Computed values

1. BaSr2Au3In9 (Fmm2, no. 42): PBEsol density of states within about 0.4 eV of the Fermi level 0.404 states/eV per atom, energy of mixing from BaAuIn3 and SrAuIn3 in the I4mm structure 2.092 meV/atom